Simulation summary

Formula	Symmetry	Case	Functional	Result
BaO4Ru	#14	neutral Ru vacancy (VRu), in the ruthenium-rich limit	r²SCAN	unrelaxed formation energy 11.79 eV; change of net moment 2 μB
AsMg2Rh2	#127	-	r²SCAN	mean interband ε2 from 800 to 2500 nm 22
BaClO2Sb	#63	mobile holes (h⁺)	r2SCAN with spin–orbit coupling	highest power factor over relaxation time (300 K) 9.7 ×10¹⁰ W/(m K² s); highest power factor over relaxation time (600 K) 17 ×10¹⁰ W/(m K² s); highest power factor over relaxation time (900 K) 23 ×10¹⁰ W/(m K² s)
Ga2LaSc	#225	-	r²SCAN	states at the Fermi level 0.46 per eV per atom